Calculated properties

With DFT-r2SCAN, we obtain for strontium nitride fluoride (Sr$_{2}$NF) (R$\bar{3}$m) a cell volume (hexagonal axes, 12 atoms) of 226.8 Å³.
With optB86b-vdW, we obtain for Ba1 Se1 Sn1 Te1 (P4/nmm) a unit cell volume of 273.9 Å³, a number of atoms in the cell of 8 and a volume per atom of 34.24 Å³.
Calculations on Pd2 Pt1 (Cmcm) with EAM (force field) yield a unit cell volume of 175.8 Å³ and a number of atoms in the cell of 12.
Calculations on Fe6CoPt (R-3m) with DFT-r2SCAN yield a volume of the conventional unit cell (hexagonal axes, Z = 3) of 293.5 Å³.
Calculations on Ge1 Mo1 O6 V1 (Pc) with r2SCAN+U yield a conventional cell volume (18 atoms) of 184.1 Å³.
With PET-OMat-S (machine-learned potential), we obtain for Ge1 Si1 Sn1 (Cm) a volume of the unit cell of 634.1 Å³, a number of atoms in the cell of 24 and a volume per atom of 26.42 Å³.
Calculations on B4 Ho2 Ni5 (C2/m) with DFT-r2SCAN yield a volume of the unit cell (Z = 2) of 255.9 Å³.
With DFT-r2SCAN, we obtain for Nb3Mn10Fe2B4 (Immm) a volume of the unit cell of 487.5 Å³ and a number of atoms in the cell of 38.